DFT results

At the r2SCAN meta-GGA level, Sc3Ru3Ge2B (P-62m) shows an electronic density of states at the Fermi level N(EF) of 0.29 per eV per atom.

According to r2SCAN meta-GGA, Nb2PtAu2 (Immm) has an electronic density of states at the Fermi level N(EF) of 0.70 per eV per atom.

At the r²SCAN+rVV10 level, CuS2F (C222_1) shows an electronic density of states at the Fermi level N(EF) of 0.12 per eV per atom.

At the r2SCAN meta-GGA level, Y6Zn2In (Immm) shows an electronic density of states at the Fermi level N(EF) of 0.76 per eV per atom.

At the r2SCAN meta-GGA level, ScZn2Ge2 (Cmcm) shows an electronic density of states at the Fermi level N(EF) of 0.24 per eV per atom.

At the r2SCAN meta-GGA level, Ti6Mn5Co (Immm) shows an electronic density of states at the Fermi level N(EF) of 0.69 per eV per atom.

At the r2SCAN meta-GGA level, Ti5Si (P-62m) shows an electronic density of states at the Fermi level N(EF) of 1.04 per eV per atom.

According to r2SCAN meta-GGA, Sm3Mn4Sn4 (Immm) has an electronic density of states at the Fermi level N(EF) of 0.54 per eV per atom.

According to r2SCAN meta-GGA, Sc9In3O2 (P-3m1) has an electronic density of states at the Fermi level N(EF) of 0.57 per eV per atom.

According to r2SCAN meta-GGA, TiAgZnIn (P4mm) has an electronic density of states at the Fermi level N(EF) of 0.31 per eV per atom.

At the r2SCAN meta-GGA level, Cu13Au2 (P-1) shows an electronic density of states at the Fermi level N(EF) of 0.28 per eV per atom.

According to r2SCAN meta-GGA, La3MgC (C2/m) has an electronic density of states at the Fermi level N(EF) of 0.86 per eV per atom.

According to r2SCAN meta-GGA, Co3NiB4 (Pm) has an electronic density of states at the Fermi level N(EF) of 0.37 per eV per atom.

At the r2SCAN meta-GGA level, YNiBi2 (P4/nmm) shows an electronic density of states at the Fermi level N(EF) of 0.54 per eV per atom.

According to r2SCAN meta-GGA, EuNi12B6 (R-3m) has an electronic density of states at the Fermi level N(EF) of 0.54 per eV per atom.

At the r2SCAN meta-GGA level, Fe4AlGe (C2/m) shows an electronic density of states at the Fermi level N(EF) of 0.42 per eV per atom.

According to r2SCAN meta-GGA, CrNi2Si3 (Pmc2_1) has an electronic density of states at the Fermi level N(EF) of 0.24 per eV per atom.

According to r2SCAN meta-GGA, Ni6Zn2Al (P-62m) has an electronic density of states at the Fermi level N(EF) of 0.57 per eV per atom.

According to r2SCAN meta-GGA, Sc4GaSnC2 (P-6m2) has an electronic density of states at the Fermi level N(EF) of 0.16 per eV per atom.

According to r2SCAN meta-GGA, Sc2Ni3Ga9 (C2/c) has an electronic density of states at the Fermi level N(EF) of 0.51 per eV per atom.

According to r2SCAN meta-GGA, LaGa2Al2 (P4/nmm) has an electronic density of states at the Fermi level N(EF) of 0.37 per eV per atom.

At the r2SCAN meta-GGA level, Nb5Rh4Pd (P4/mmm) shows an electronic density of states at the Fermi level N(EF) of 0.80 per eV per atom.

At the r2SCAN meta-GGA level, SrAg2Ge2 (I4/mmm) shows an electronic density of states at the Fermi level N(EF) of 0.29 per eV per atom.

At the r2SCAN meta-GGA level, Pt2Zn3 (Fdd2) shows an electronic density of states at the Fermi level N(EF) of 0.28 per eV per atom.